Computed values

## MgRuTe (F$\bar{4}$3m, No. 216)
PBEsol results
conventional cell volume: 236.1 Å³
number of formula units Z: 4
volume per atom: 19.68 Å³

## Cs$_2$TlPb$_2$F$_7$ (C2/m, No. 12)
r2SCAN results
unit cell volume: 549.6 Å³
number of atoms in the cell: 24

## Cs2SrMnI2Br4 (I4/mmm)
PBEsol results
unit cell volume (Z = 2): 753.0 Å³

## safflorite (CoAs$_2$) (Pnnm, No. 58)
PBE results
unit-cell volume (Z = 2): 94.06 Å³